[r²SCAN+rVV10] PbV₂O₆ (C2/m): unit cell volume (36 atoms) = 493.2 Å³
[r2SCAN] HfPd5 (Cmmm): unit cell volume = 186.7 Å³, number of atoms in the cell = 12